Crystal & Space group & Functional & Result \\
\hline
Mg2NiCuGe2 & Ibam & DFT-r2SCAN & unscreened plasma energy of the conduction electrons 5.34 eV; minimum unscreened ħω_p over polarizations 4.69 eV; lowest plasmon excitation energy 15.80 eV; localized surface plasmon resonance quality factor −ε1/ε2 at 633 nm 0.27; percentage of solar radiation absorbed by an opaque slab 39 %; VLT (10 nm film) 47 % \\
Ti2GaC(10-10) deposited on monoclinic Al2O3(100) & - & r²SCAN+rVV10 & minimum atom–atom distance between film and substrate 2.16 Å; interface dipole 1.25 eV \\